{"formula": "Y2Pt2Cu", "sg": "Immm", "xc": "r²SCAN", "Im ε_inter at ħω = 0.5 eV": 52, "Im ε_inter at ħω = 0.75 eV": 42, "Im ε_inter at ħω = 1 eV": 35, "Im ε_inter at ħω = 1.25 eV": 21, "Im ε_inter at ħω = 1.5 eV": 19, "Im ε_inter at ħω = 2 eV": 15}
{"formula": "La2IrAgGa", "sg": "P21/m, monoclinic", "xc": "r²SCAN", "Im ε_inter at ħω = 3 eV": 12, "Im ε_inter at ħω = 5 eV": 7.3}
{"formula": "tetragonal Mn2Sb", "sg": "P4/nmm, tetragonal", "xc": "r²SCAN", "Im ε_inter at ħω = 3 eV": 11, "Im ε_inter at ħω = 5 eV": 10}
{"formula": "BaPd3Al5", "sg": "Cmcm, orthorhombic", "xc": "r²SCAN", "Im ε_inter at ħω = 0.5 eV": 79, "Im ε_inter at ħω = 0.75 eV": 55, "Im ε_inter at ħω = 1 eV": 34, "Im ε_inter at ħω = 1.25 eV": 26, "Im ε_inter at ħω = 1.5 eV": 20, "Im ε_inter at ħω = 2 eV": 9.7}
{"formula": "BaIr2In9", "sg": "P6/mmm, hexagonal", "xc": "r²SCAN", "Im ε_inter at ħω = 0.5 eV": 11, "Im ε_inter at ħω = 0.75 eV": 15, "Im ε_inter at ħω = 1 eV": 26, "Im ε_inter at ħω = 1.25 eV": 36, "Im ε_inter at ħω = 1.5 eV": 51, "Im ε_inter at ħω = 2 eV": 28}
{"formula": "Ti3Ru2Ag", "sg": "P4/mmm, tetragonal", "xc": "r²SCAN", "Im ε_inter at ħω = 0.5 eV": 33, "Im ε_inter at ħω = 0.75 eV": 29, "Im ε_inter at ħω = 1 eV": 36, "Im ε_inter at ħω = 1.25 eV": 30, "Im ε_inter at ħω = 1.5 eV": 26, "Im ε_inter at ħω = 2 eV": 28}
{"formula": "CaInSn", "sg": "P21/c, monoclinic", "xc": "r²SCAN", "Im ε_inter at ħω = 0.5 eV": 13, "Im ε_inter at ħω = 0.75 eV": 16, "Im ε_inter at ħω = 1 eV": 22, "Im ε_inter at ħω = 1.25 eV": 26, "Im ε_inter at ħω = 1.5 eV": 32, "Im ε_inter at ħω = 2 eV": 33}
{"formula": "LaNi2Cu9", "sg": "I41/amd, tetragonal", "xc": "r²SCAN", "Im ε_inter at ħω = 0.5 eV": 102, "Im ε_inter at ħω = 0.75 eV": 51, "Im ε_inter at ħω = 1 eV": 33, "Im ε_inter at ħω = 1.25 eV": 28, "Im ε_inter at ħω = 1.5 eV": 27, "Im ε_inter at ħω = 2 eV": 19}
{"formula": "LaRhBi", "sg": "Pnma, orthorhombic", "xc": "r²SCAN", "Im ε_inter at ħω = 0.5 eV": 28, "Im ε_inter at ħω = 0.75 eV": 21, "Im ε_inter at ħω = 1 eV": 15, "Im ε_inter at ħω = 1.25 eV": 14, "Im ε_inter at ħω = 1.5 eV": 15, "Im ε_inter at ħω = 2 eV": 13}
{"formula": "Mg3Sn5", "sg": "P4/mmm, tetragonal", "xc": "r²SCAN", "Im ε_inter at ħω = 3 eV": 9.7, "Im ε_inter at ħω = 5 eV": 2.0}
{"formula": "TaFe5", "sg": "Cmmm", "xc": "r²SCAN", "Im ε_inter at ħω = 0.5 eV": 45, "Im ε_inter at ħω = 0.75 eV": 30, "Im ε_inter at ħω = 1 eV": 33, "Im ε_inter at ħω = 1.25 eV": 33, "Im ε_inter at ħω = 1.5 eV": 30, "Im ε_inter at ħω = 2 eV": 26}
{"formula": "Sr2CaPd6PtB2", "sg": "R-3m, rhombohedral", "xc": "r²SCAN", "Im ε_inter at ħω = 3 eV": 8.5, "Im ε_inter at ħω = 5 eV": 5.7}